According to r2SCAN, orthorhombic Nb₃Ti₃B₄ (#38) has a Fermi-level density of states of 0.76 per eV per atom.

At the r2SCAN level, orthorhombic Al₂BiSbO₈ (#65) shows an rms vibrational amplitude of Bi in the a direction at 298 K of 0.048 Å, a root-mean-square displacement of bismuth atoms along b at 298 K of 0.064 Å, a root-mean-square displacement of bismuth along the c axis at 298 K of 0.043 Å, an rms vibrational amplitude of Al in the a direction at 298 K of 0.062 Å, a root-mean-square displacement of aluminum atoms along b at 298 K of 0.059 Å and a root-mean-square displacement of aluminum along the c axis at 298 K of 0.060 Å.

At the r2SCAN+D3 level, orthorhombic Li₂GeO₃ (lithium metagermanate) (#36) shows an ε(0) of 6.3. In the lab, it shows a static permittivity of 9.5 (single crystal, SAW substrate).

According to r2SCAN+rVV10, HgGeSe (C2/m) (remark: has imaginary modes; without LO-TO splitting) has a highest phonon wavenumber at q = 0 (without LO–TO splitting) of 231 cm⁻¹.

According to r2SCAN, the GaN(0001)/Zn interface has an interfacial energy σ of 1.16 J/m².

According to r2SCAN+rVV10, monoclinic YTmRb₂Se₄ (#10) has a mh* along b of 0.51 m0, an effective mass of holes in the a direction of 0.51 m0 and a mh* (⊥ ab plane) of 3.5 m0.

At the r2SCAN level, Mg3AgZn (Pmmn) shows a width of the hyperbolic region of 0.00 eV and a mean ε2 over 800–2500 nm (interband only, no Drude term) of 41.

At the r2SCAN+rVV10 with HSE06 band edges level, Al on the Ge site in orthorhombic GeO (germanium(II) oxide) (#29) shows a charge-state transition level (1+/0) referenced to the VBM of 0.71 eV, a charge-state transition level (1+/0) under the CBM of 2.01 eV, a charge-state transition level (0/1-) referenced to the VBM of 1.44 eV and a charge-state transition level (0/1-) under the CBM of 1.27 eV.

At the r2SCAN+rVV10 level, tetragonal BiMgCa (#139) shows an absorption cross section per unit volume of a small sphere in water from 400 to 700 nm of 10 μm²/μm³ and an absorption cross section per unit volume of a small sphere in water from 700 to 1350 nm of 2.8 μm²/μm³.

At the r2SCAN level, cubic NiS (nickel monosulfide) (#225) shows an enthalpy of formation of -0.45 eV per atom. When NiS (millerite, R3m) is measured, the formation enthalpy is -82 kJ/mol (298.15 K).

According to r2SCAN, ScZr2Pd (I4/mmm) has a mean atomic volume of 20.6 Å3/atom.

At the LDA level, orthorhombic SrBaSi (#62) shows a lowest Γ-point phonon frequency excluding acoustic modes (imaginary reported as negative) of 46.63 cm⁻¹.

At the r2SCAN level, Ta2Li (P21/m) shows a lowest Γ-point phonon frequency excluding acoustic modes (imaginary reported as negative) of 54.37 cm⁻¹.

At the r2SCAN+rVV10 level, rhombohedral InLaK₂I₆ (#146) shows a ΔE_hull of 74 meV per atom, a cohesive energy of 3.18 eV per atom, a D_calc of 3.84 g cm⁻³ and a formation energy with SOC of -1.418 eV per atom.

According to r2SCAN, tetragonal Cr₂ErSi₂ (#139) has a mean Bader atomic volume of erbium of 15.6 Å³, a mean Bader atomic volume of chromium of 13.2 Å³ and a mean Bader atomic volume of silicon of 20.5 Å³.

According to optB86b-vdW, tetragonal Cu₂GeSb₂S₆ (#111) has a D_calc of 4.06 g cm⁻³ and an energy relative to competing phases of 102 meV per atom.

At the r2SCAN level, AlNbO4 (Pnc2) shows a single-crystal elastic constant C11 of 404 GPa, a single-crystal elastic constant C12 of 166 GPa, a single-crystal elastic constant C13 of 95.1 GPa, a single-crystal elastic constant C22 of 383 GPa, a single-crystal elastic constant C23 of 164 GPa and a single-crystal elastic constant C33 of 290 GPa.

According to r2SCAN, cubic Ga₃RuY (#221) has a magnetization M of 0.00 μ_B/atom.

According to r2SCAN, monoclinic CaH₄O₂Br₂ (#12) (remark: doubtful) has a hole eff. mass (directional harmonic avg.) of 1.623 m0.

At the Boltzmann equation in PET-MAD, on a structure that the potential relaxed and DFT didn't level, orthorhombic ZnCdSb₂ (#29) (temperature: 300) shows an average κL at 300 K (MLIP, BTE) of 0.61 W/m-K, a phonon thermal conductivity in the direction of highest conductivity at 300 K from Boltzmann transport calculations with an ML potential of 0.67 W/m-K, a min. principal κL (300 K, BTE, MLIP) of 0.50 W/m-K, a κph anisotropy ratio (max/min, 300 K, MLFF + BTE) of 1.33, an isotropic average of κl at 300 K in the absence of isotopic disorder (MLFF-based Boltzmann transport calculation) of 0.61 W/m-K and an average phonon broadening relative to mode frequency at 300 K from the BTE with a machine-learning force field of 6.66 %.

At the r2SCAN level, monoclinic Ni₂Y₂Ge (#15) shows a width of the hyperbolic region of 0.00 eV and a mean ε2 over 800–2500 nm (interband only, no Drude term) of 38.

According to r2SCAN with spin–orbit coupling, p-type carriers in monoclinic LuNbO₄ (lutetium niobate) (#13) has a 600 K Seebeck coefficient when doped to 1e+18 carriers per cubic centimeter of 754 uV/K, a 600 K Seebeck coefficient when doped to 1e+19 carriers per cubic centimeter of 556 uV/K, a 600 K Seebeck coefficient when doped to 1e+20 carriers per cubic centimeter of 361 uV/K and a 600 K Seebeck coefficient when doped to 1e+21 carriers per cubic centimeter of 190 uV/K.

According to r2SCAN+rVV10, triclinic C₁₆H₂₂N₁₀O₁₀ (#2) has a single-crystal elastic constant C24 of 4.4 GPa, a single-crystal elastic constant C25 of 1.0 GPa, a single-crystal elastic constant C26 of 1.8 GPa, a single-crystal elastic constant C34 of -1.8 GPa, a single-crystal elastic constant C35 of 0.9 GPa and a single-crystal elastic constant C36 of -0.4 GPa.

According to r2SCAN+U, orthorhombic BiCe₃O₄Cl₄ (#25) has a ΔE_hull of 0.0 meV per atom and a D_calc of 6.04 g cm⁻³.